Calculated properties

crystal	functional	remark	result
hexagonal Hf$_{5}$Ge$_{3}$(10$\bar{1}$1) with a monoclinic MoTe$_{2}$(001) overlayer	r²SCAN+rVV10	-	W$_{sep}$ 1.65 J/m²; smallest cross-interface atomic separation 2.83 Å; contact potential across the interface 1.13 eV
cubic ZrN(100) with a hexagonal AuSn(10$\bar{1}$1) overlayer	r²SCAN+rVV10	-	W$_{sep}$ 1.72 J/m²; smallest cross-interface atomic separation 2.27 Å; contact potential across the interface 2.51 eV
tetragonal AlInAs$_{2}$(112) [zincblende (110)] with an orthorhombic Na$_{2}$S$_{5}$(110) overlayer	r²SCAN+rVV10	-	W$_{sep}$ 0.57 J/m²; smallest cross-interface atomic separation 2.20 Å; interface dipole potential -1.26 eV
Pbcn BiVO4(001) on Pnnm RuP2(001)	r²SCAN+rVV10	-	W$_{sep}$ 1.43 J/m²; smallest cross-interface atomic separation 1.71 Å; interface dipole potential 0.0904 eV
HfO$_{2}$(010) [Pbca] with a tetragonal Si$_{3}$Ge(112) [diamond structure (110)] overlayer	r²SCAN+rVV10	-	W$_{sep}$ 1.85 J/m²; smallest cross-interface atomic separation 1.71 Å; interface dipole potential 1.48 eV
hexagonal Ru(10$\bar{1}$0) with a tetragonal Nb$_{3}$B$_{2}$(111) overlayer	r²SCAN+rVV10	-	W$_{sep}$ 5.92 J/m²; smallest cross-interface atomic separation 2.07 Å; contact potential across the interface -0.724 eV
hexagonal MoP(10$\bar{1}$0) with a hexagonal Nb$_{5}$N$_{6}$(10$\bar{1}$0) overlayer	r²SCAN+rVV10	-	W$_{sep}$ 3.30 J/m²; smallest cross-interface atomic separation 2.48 Å; contact potential across the interface -1.82 eV
Fm-3m LiF(100) on F-43m ZnS(110)	r²SCAN+rVV10	-	W$_{sep}$ 0.20 J/m²; smallest cross-interface atomic separation 2.40 Å; interface dipole potential -1.29 eV
Fm-3m Pt(100) on Pnma CaTiO3(010)	r²SCAN+rVV10	this method failed a lab check: work of separation	W$_{sep}$ 1.70 J/m²
SiC(100) [F$\bar{4}$3m] with a cubic GeTe(100) overlayer, coincidence cell 2	r²SCAN+rVV10	-	W$_{sep}$ 3.81 J/m²; smallest cross-interface atomic separation 1.99 Å; interface dipole potential -0.0312 eV
orthorhombic SrCaGe(100) with a tetragonal V$_{5}$Si$_{3}$(100) overlayer	r²SCAN+rVV10	this method failed a lab check: work of separation	W$_{sep}$ 2.03 J/m²
Au(111) on top of N-terminated Ta$_{2}$N(0001)	r²SCAN+rVV10	-	W$_{sep}$ 1.28 J/m²; interfacial work of adhesion (bounded above by 2γ of the metal) 1.28 J/m²; angle of contact 87 degrees; equilibrium interfacial distance d$_{0}$ 1.92 Å
tetragonal ZnSnAs$_{2}$(110) with a trigonal Ni$_{2}$In$_{3}$(10$\bar{1}$0) overlayer	r²SCAN+rVV10	this method failed a lab check: work of separation	W$_{sep}$ 1.60 J/m²
tetragonal Sr$_{2}$Nb$_{5}$O$_{9}$(001) with an orthorhombic TaB(001) overlayer	r²SCAN+rVV10	-	W$_{sep}$ 2.76 J/m²; smallest cross-interface atomic separation 2.09 Å; contact potential across the interface 0.699 eV
Na(110) on VB(101) (CrB structure)	r²SCAN+rVV10	-	W$_{sep}$ 1.32 J/m²; interfacial work of adhesion (bounded above by 2γ of the metal) 0.53 J/m²; angle of contact 0 degrees; equilibrium interfacial distance d$_{0}$ 2.22 Å
cubic ScB$_{12}$(111) with a hexagonal Lu(0001) overlayer	r²SCAN+rVV10	-	W$_{sep}$ 5.48 J/m²; smallest cross-interface atomic separation 2.33 Å; contact potential across the interface -2.43 eV